Computed values

compound	symmetry	functional	result
rhombohedral Zn2CdMg2Se5	R3m	PET-OMat-S (machine-learned potential)	unit cell volume (hexagonal axes) 785.2 Å³; number of atoms in the cell 30; volume per atom 26.17 Å³
orthorhombic Ti2Y2SiGe	Imma	vdW-DF3-opt1	volume of the unit cell (24 atoms) 484.3 Å³
Sc3B2H4	R-3m	PBE	unit cell volume (hexagonal axes) 250.3 Å³; number of atoms in the cell 27
SnWO5	Pm	SevenNet-0 (machine-learned potential)	volume of the unit cell 99.92 Å³; number of formula units Z 1; volume per atom 14.27 Å³
monoclinic ThCaRb2Se4	P2/m	r2SCAN+rVV10	cell volume (8 atoms) 256.8 Å³
Sn2Ge5Te7	R-3m	LDA	cell volume (hexagonal axes) 1136 Å³; number of atoms in the cell 42
tetragonal NbYO4	P-4m2	AM05	unit-cell volume (6 atoms) 68.11 Å³
Ba8Zr3Ta4O24	I4/mmm	r2SCAN	cell volume V (78 atoms) 1147 Å³
Co5Ga3	Cmmm	PET-OMat-S (machine-learned potential)	conventional cell volume (16 atoms) 188.0 Å³
orthorhombic PdCs3F5	Pnma	r2SCAN+rVV10	unit cell volume (36 atoms) 861.8 Å³
As2TeS2	P21/c	r2SCAN+rVV10	unit cell volume 518.4 Å³; number of atoms in the cell 20; volume per atom 25.92 Å³
rhombohedral BiPSeTe2	R3m	PBE+D3(BJ)	unit cell volume (hexagonal axes, 15 atoms) 406.0 Å³; volume per atom 27.06 Å³
orthorhombic AlMg2	Pnma	PBEsol	unit cell volume (Z = 4) 244.7 Å³
triclinic Ga3AlLa4O12	P-1	r2SCAN+rVV10	unit cell volume 229.4 Å³; number of atoms in the cell 20; volume per atom 11.47 Å³
rocksalt AgBr	Fm-3m	BLYP	unit cell volume (8 atoms) 216.8 Å³
hexagonal PdCu3Co4	P-6m2	PBEsol	cell volume (8 atoms) 91.15 Å³; volume per atom 11.39 Å³